sX-LDA predicts that Ag3CuC4N4S4 in P1, #1 has a calculated direct band gap of 3.864 eV. mBJ gives Zn2Cd2STe3 in C2 a calculated direct band gap of 1.971 eV. r2SCAN+rVV10 predicts that VAu3SSe3 in R3m, #160 (at the lattice parameters of Ag3VSSe3) has a calculated direct band gap of 0.863 eV. HSEsol gives Al4GaPSb4 in R3m, #160 ((0001)-plane biaxial strain: +3%) a calculated direct band gap of 0.608 eV. DD-r2SCANH predicts that B2CTe in I-42d has a calculated direct band gap of 0.990 eV. AM05 predicts that SnTiZrPb3O9 in Cm, #8 ((010)-plane biaxial strain: -1%) has a calculated direct band gap of 2.864 eV. HSE06 hybrid DFT predicts that TaLaMg2O6 in R-3, #148 has a calculated direct band gap of 5.950 eV and a median ħω of optical transitions of 10.53 eV.